Calculated properties

formula	symmetry	system	theory	dopant donor level below the conduction-band bottom, by HSE06 [eV]	defect's acceptor level by HSE06, above the valence-band top [eV]	defect's deepest level by HSE06, from the nearer band edge [eV]
CsFO3W	P-1	point defect Ba_Cs	the study of a defect in HSE06 (on r2SCAN's structures)	1.17	4.53	1.17